First-principles data

Within r²SCAN with spin–orbit coupling, free holes in BeSb₂Si (I4̄2d) (remark: The undoped crystal's own electrons and holes change the coefficient by 10 μV/K or more up to 10¹⁸ per cm³ at 600 K and up to 10¹⁹ at 900 K, and the second set's often at heavier doping and lower temperature too. Those values hang on the gap, and on giving electrons and holes the same relaxation time. r2SCAN usually makes a gap too narrow. HSE06 gives these bands a gap of 0.73 eV) is found to have a highest power factor over relaxation time (300 K) of 4.8 ×10¹⁰ W/(m K² s), a highest power factor over relaxation time (600 K) of 19 ×10¹⁰ W/(m K² s) and a highest power factor over relaxation time (900 K) of 39 ×10¹⁰ W/(m K² s).

Within r²SCAN with spin–orbit coupling, conduction-band electrons in CuAu-ordered CuInS₂ (remark: The undoped crystal's own electrons and holes change the coefficient by 10 μV/K or more up to 10¹⁸ per cm³ at 600 K and up to 10¹⁹ at 900 K, and the second set's often at heavier doping and lower temperature too. Those values hang on the gap, and on giving electrons and holes the same relaxation time. r2SCAN usually makes a gap too narrow. HSE06 gives these bands a gap of 1.12 eV) is found to have a highest power factor over relaxation time (with a coefficient of at least 100 microvolt per K, 900 K) of 6.2 ×10¹⁰ W/(m K² s).

Within HSE06 with spin–orbit coupling, free holes in AgFSSr (P4/nmm) is found to have a highest power factor over relaxation time (300 K) of 18 ×10¹⁰ W/(m K² s), a highest power factor over relaxation time (600 K) of 31 ×10¹⁰ W/(m K² s) and a highest power factor over relaxation time (900 K) of 41 ×10¹⁰ W/(m K² s).

Free holes in beta-P₄Ru (P1̄) was studied in HSE06 with spin–orbit coupling, where its highest power factor over relaxation time (300 K) equals 22 ×10¹⁰ W/(m K² s), its highest power factor over relaxation time (600 K) equals 42 ×10¹⁰ W/(m K² s) and its highest power factor over relaxation time (900 K) equals 54 ×10¹⁰ W/(m K² s).

Within HSE06 with spin–orbit coupling, free holes in Se₆TiZr₂ (C2/m) is found to have a highest power factor over relaxation time (300 K) of 7.0 ×10¹⁰ W/(m K² s), a highest power factor over relaxation time (600 K) of 21 ×10¹⁰ W/(m K² s) and a highest power factor over relaxation time (900 K) of 37 ×10¹⁰ W/(m K² s).

Within HSE06 with spin–orbit coupling, conduction-band electrons in O₆Pb₃Ti (Cmc2₁) is found to have a highest power factor over relaxation time (300 K) of 3.3 ×10¹⁰ W/(m K² s), a highest power factor over relaxation time (600 K) of 8.1 ×10¹⁰ W/(m K² s) and a highest power factor over relaxation time (900 K) of 11 ×10¹⁰ W/(m K² s).

Free holes in Ba₂S₄Si (Pnma) was studied in HSE06 with spin–orbit coupling, where its highest power factor over relaxation time (300 K) equals 23 ×10¹⁰ W/(m K² s), its highest power factor over relaxation time (600 K) equals 38 ×10¹⁰ W/(m K² s) and its highest power factor over relaxation time (900 K) equals 44 ×10¹⁰ W/(m K² s).

Within r²SCAN with spin–orbit coupling, holes in SrZrSiO5 (C2/c) is found to have a highest power factor over relaxation time (300 K) of 30 ×10¹⁰ W/(m K² s), a highest power factor over relaxation time (600 K) of 39 ×10¹⁰ W/(m K² s) and a highest power factor over relaxation time (900 K) of 42 ×10¹⁰ W/(m K² s).

Within HSE06 with spin–orbit coupling, holes in K2AgBi (Cmcm) is found to have a highest power factor over relaxation time (300 K) of 20 ×10¹⁰ W/(m K² s), a highest power factor over relaxation time (600 K) of 36 ×10¹⁰ W/(m K² s) and a highest power factor over relaxation time (900 K) of 45 ×10¹⁰ W/(m K² s).

Within HSE06 with spin–orbit coupling, free holes in kesterite AgCuSe₄SnZn is found to have a highest power factor over relaxation time (300 K) of 10 ×10¹⁰ W/(m K² s), a highest power factor over relaxation time (600 K) of 35 ×10¹⁰ W/(m K² s) and a highest power factor over relaxation time (900 K) of 61 ×10¹⁰ W/(m K² s).

Within r²SCAN with spin–orbit coupling, conduction-band electrons in sillenite Bi₁₂O₂₀Ti is found to have a highest power factor over relaxation time (300 K) of 6.7 ×10¹⁰ W/(m K² s), a highest power factor over relaxation time (600 K) of 16 ×10¹⁰ W/(m K² s) and a highest power factor over relaxation time (900 K) of 22 ×10¹⁰ W/(m K² s).

Within HSE06 with spin–orbit coupling, free holes in GeHfTe₄ (Cmc2₁) is found to have a highest power factor over relaxation time (with a coefficient of at least 100 microvolt per K, 300 K) of 2.3 ×10¹⁰ W/(m K² s) and a highest power factor over relaxation time (with a coefficient of at least 100 microvolt per K, 600 K) of 9.0 ×10¹⁰ W/(m K² s).

Within HSE06, holes in Tb2Ti2O7 (Fd-3m) is found to have a highest power factor over relaxation time (300 K) of 38 ×10¹⁰ W/(m K² s), a highest power factor over relaxation time (600 K) of 61 ×10¹⁰ W/(m K² s) and a highest power factor over relaxation time (900 K) of 62 ×10¹⁰ W/(m K² s).

Within r²SCAN with spin–orbit coupling, conduction-band electrons in AsNdPd (P6₃/mmc) (remark: The undoped crystal's own electrons and holes change the coefficient by 10 μV/K or more up to 10²¹ per cm³ at 300 K, up to 10²¹ at 600 K and up to 10²¹ at 900 K, and the second set's often at heavier doping and lower temperature too. Those values hang on the overlap, and on giving electrons and holes the same relaxation time. r2SCAN can close a real gap. In the DFT code and without spin-orbit coupling, HSE06 gives these bands no gap) is found to have a highest power factor over relaxation time (300 K) of 3.0 ×10¹⁰ W/(m K² s), a highest power factor over relaxation time (600 K) of 10 ×10¹⁰ W/(m K² s) and a highest power factor over relaxation time (900 K) of 15 ×10¹⁰ W/(m K² s).

Free holes in half-Heusler AsIrTi (F4̄3m) was studied in HSE06 with spin–orbit coupling, where its highest power factor over relaxation time (300 K) equals 8.6 ×10¹⁰ W/(m K² s), its highest power factor over relaxation time (600 K) equals 35 ×10¹⁰ W/(m K² s) and its highest power factor over relaxation time (900 K) equals 73 ×10¹⁰ W/(m K² s).

Within r²SCAN with spin–orbit coupling, conduction-band electrons in Ba₅O₂P₂ (Ima2) is found to have a highest power factor over relaxation time (with a coefficient of at least 100 microvolt per K, 300 K) of 2.5 ×10¹⁰ W/(m K² s) and a highest power factor over relaxation time (with a coefficient of at least 100 microvolt per K, 600 K) of 12 ×10¹⁰ W/(m K² s).

Free holes in B₂BaO₇Sb₂ (R32) was studied in r²SCAN with spin–orbit coupling, where its highest power factor over relaxation time (300 K) equals 4.3 ×10¹⁰ W/(m K² s), its highest power factor over relaxation time (600 K) equals 9.5 ×10¹⁰ W/(m K² s) and its highest power factor over relaxation time (900 K) equals 13 ×10¹⁰ W/(m K² s).

Within r²SCAN with spin–orbit coupling, free holes in As₄Ba₂In₂Sr (C2/m) (remark: The undoped crystal's own electrons and holes change the coefficient by 10 μV/K or more up to 10¹⁸ per cm³ at 600 K and up to 10¹⁹ at 900 K, and the second set's often at heavier doping and lower temperature too. Those values, of which some even have their sign reversed, hang on the gap, and on giving electrons and holes the same relaxation time. r2SCAN usually makes a gap too narrow. HSE06 gives these bands a gap of 0.73 eV) is found to have a highest power factor over relaxation time (with a coefficient of at least 100 microvolt per K, 300 K) of 6.9 ×10¹⁰ W/(m K² s).

Holes in Sb2Se3 (P21/m) was studied in r²SCAN with spin–orbit coupling (remark: The undoped crystal's own electrons and holes change the coefficient by 10 μV/K or more up to 10¹⁸ per cm³ at 600 K and up to 10¹⁹ at 900 K, and the second set's often at heavier doping and lower temperature too. Those values hang on the gap, and on giving electrons and holes the same relaxation time. r2SCAN usually makes a gap too narrow. HSE06 gives these bands a gap of 0.42 eV), where its highest power factor over relaxation time (300 K) equals 7.4 ×10¹⁰ W/(m K² s) and its highest power factor over relaxation time (900 K) equals 26 ×10¹⁰ W/(m K² s).

Within HSE06 with spin–orbit coupling, electrons in NbPtGa (F-43m) is found to have a highest power factor over relaxation time (with a coefficient of at least 100 microvolt per K, 600 K) of 20 ×10¹⁰ W/(m K² s) and a highest power factor over relaxation time (with a coefficient of at least 100 microvolt per K, 900 K) of 45 ×10¹⁰ W/(m K² s).

Conduction-band electrons in Cu₄Na₂S₃ (C2/m) was studied in r²SCAN with spin–orbit coupling (remark: The undoped crystal's own electrons and holes change the coefficient by 10 μV/K or more up to 10¹⁸ per cm³ at 300 K, up to 10²⁰ at 600 K and up to 10²⁰ at 900 K, and the second set's often at heavier doping and lower temperature too. Those values, of which some even have their sign reversed, hang on the gap, and on giving electrons and holes the same relaxation time. r2SCAN usually makes a gap too narrow. HSE06 gives these bands a gap of 0.78 eV), where its highest power factor over relaxation time (300 K) equals 2.8 ×10¹⁰ W/(m K² s), its highest power factor over relaxation time (600 K) equals 9.4 ×10¹⁰ W/(m K² s) and its highest power factor over relaxation time (900 K) equals 14 ×10¹⁰ W/(m K² s).

Conduction-band electrons in FO₇Ta₃ (Cmmm) was studied in r²SCAN with spin–orbit coupling, where its highest power factor over relaxation time (300 K) equals 14 ×10¹⁰ W/(m K² s), its highest power factor over relaxation time (600 K) equals 32 ×10¹⁰ W/(m K² s) and its highest power factor over relaxation time (900 K) equals 52 ×10¹⁰ W/(m K² s).

Within r²SCAN with spin–orbit coupling, conduction-band electrons in In₃S₅Tl (C2/m) is found to have a highest power factor over relaxation time (300 K) of 8.7 ×10¹⁰ W/(m K² s), a highest power factor over relaxation time (600 K) of 19 ×10¹⁰ W/(m K² s) and a highest power factor over relaxation time (900 K) of 26 ×10¹⁰ W/(m K² s).

Within HSE06 with spin–orbit coupling, conduction-band electrons in O₅SeU (P2₁/m) (remark: The electrons are so heavy that they may hop rather than move in bands, which the calculation assumes) is found to have a highest power factor over relaxation time (300 K) of 3.3 ×10¹⁰ W/(m K² s), a highest power factor over relaxation time (600 K) of 2.5 ×10¹⁰ W/(m K² s) and a highest power factor over relaxation time (900 K) of 2.2 ×10¹⁰ W/(m K² s).